DFT results

| compound | space group | system | functional | direction-averaged surface stress (tensile positive) [N/m] |
|---|---|---|---|---|
| GdRhIn2 | Cmcm | (010) surface, ending in Gd over 2 In | r2SCAN meta-GGA | 1.2 |